We ran HSE06 on cubic BaF2 (Fm-3m) and found that its energy of formation is -4.04 eV per atom. Experiment gives it a formation enthalpy of -1207.1 kJ/mol (298 K). When the indium aluminum antimonide InAl<sub>4</sub>Sb<sub>5</sub> (Imm2, orthorhombic) is calculated with LDA, the energy of formation is -0.18 eV per atom. When NbMoNi<sub>6</sub> intermetallic (P-6m2, hexagonal) (m/n superlattice, m = 1, n = 1) is calculated with r2SCAN, the energy of formation is -0.14 eV per atom. When Ag<sub>2</sub>Zn<sub>2</sub>Ga intermetallic (C2/c, monoclinic) is calculated with r2SCAN, the energy of formation is 0.00 eV per atom. When TaIrCu<sub>4</sub> intermetallic (F-43m, cubic) is calculated with BLYP, the energy of formation is -0.13 eV per atom. When the lanthanum aluminum tantalum oxide La<sub>3</sub>Al<sub>5</sub>TaO<sub>14</sub> (C2, monoclinic) is calculated with r2SCAN, the energy of formation is -3.41 eV per atom. When rock salt mercury sulfide (Fm-3m, cubic) is calculated with r2SCAN, the energy of formation is -0.04 eV per atom. As measured, HgS (phase not stated) has a formation enthalpy of -58.2 kJ/mol (298 K). We ran r2SCAN on BaSrRhNiO6 (F-43m) and found that its energy of formation is -1.82 eV per atom. When Zn6S5Se (C2) is calculated with r2SCAN, the energy of formation is -0.97 eV per atom. When ZnIn<sub>2</sub>GeN<sub>4</sub> (Pc, monoclinic) is calculated with r2SCAN, the energy of formation is -0.20 eV per atom. When the magnesium cadmium telluride MgCd<sub>4</sub>Te<sub>5</sub> (R3m, rhombohedral) is calculated with vdW-DF3-opt1 (remark: doubtful: it includes the strain energy of another functional's geometry), the energy of formation is -0.46 eV per atom. We ran r2SCAN on Sc<sub>4</sub>InGa<sub>3</sub> intermetallic (Pmm2, orthorhombic) and found that its energy of formation is -0.60 eV per atom. When V<sub>6</sub>PtIn intermetallic (Pm-3, cubic) is calculated with MS-PBEl, the energy of formation is -0.21 eV per atom. When the lanthanum molybdenum oxide La<sub>3</sub>MoO<sub>6</sub> (R-3, rhombohedral) is calculated with r2SCAN+U, the energy of formation is -3.32 eV per atom. We ran r2SCAN on MgAlO(BO<sub>3</sub>) (C2/m, monoclinic) and found that its energy of formation is -2.80 eV per atom. We ran HSE06 on YTi2 (R-3m) and found that its energy of formation is 0.31 eV per atom. We ran r2SCAN+rVV10 on the barium manganese platinum oxide BaMnPtO<sub>6</sub> (P312, trigonal) and found that its energy of formation is -1.65 eV per atom. We ran r2SCAN on Ba<sub>2</sub>GaAl<sub>7</sub> intermetallic (P-4m2, tetragonal) and found that its energy of formation is -0.30 eV per atom. When Bi2AsS2 (C2/m) is calculated with r2SCAN+rVV10, the energy of formation is -0.30 eV per atom. When La<sub>5</sub>YAu<sub>4</sub>Hg<sub>2</sub> intermetallic (I4mm, tetragonal) is calculated with optB86b-vdW (remark: doubtful: it includes the strain energy of another functional's geometry), the energy of formation is -0.72 eV per atom. We ran HSE06 on Y2MgCS2 (P-3m1) and found that its energy of formation is -1.50 eV per atom. We ran BEEF-vdW on the barium magnesium oxide Ba<sub>2</sub>MgO<sub>3</sub> (Immm, orthorhombic) and found that its energy of formation is -2.44 eV per atom. When PbCl2-type thorium disulfide (Pnma, orthorhombic) is calculated with PBE, the energy of formation is -2.00 eV per atom. Experiment gives ThS2 (Pnma) a formation enthalpy of -626.3 kJ/mol (298 K). We ran PBEsol on BiSbS<sub>2</sub>O<sub>6</sub>F<sub>2</sub> (Pm, monoclinic) and found that its energy of formation is -1.49 eV per atom. We ran r2SCAN on the niobium platinum nitride Nb<sub>3</sub>PtN (Cmcm, orthorhombic) and found that its energy of formation is -0.84 eV per atom. When YCuMgTe3 (P21/m) is calculated with r2SCAN+rVV10, the energy of formation is -1.03 eV per atom. We ran r2SCAN on Y2Co3Ge (R-3m) and found that its energy of formation is -0.29 eV per atom. We ran r2SCAN on the praseodymium tantalum oxide Pr<sub>5</sub>Ta<sub>2</sub>O<sub>12</sub> (C2/m, monoclinic) and found that its energy of formation is -3.48 eV per atom. We ran r2SCAN+rVV10 on AlHTe (I2<sub>1</sub>2<sub>1</sub>2<sub>1</sub>, orthorhombic) and found that its energy of formation is -0.18 eV per atom. When Mo2CF2 (P-3m1) is calculated with r2SCAN+D4, the energy of formation is -1.23 eV per atom. We ran r2SCAN+U on manganese selenite (MnSeO<sub>3</sub>) (P2<sub>1</sub>/c, monoclinic) and found that its energy of formation is -1.45 eV per atom. In the lab, MnSeO3 (amorphous) shows a formation enthalpy of -165.9 kcal/mol, or -1.439 eV/atom (298 K, solution calorimetry). When the strontium tin sulfide SrSnS<sub>3</sub> (R-3c, rhombohedral) is calculated with HSE06, the energy of formation is -1.06 eV per atom.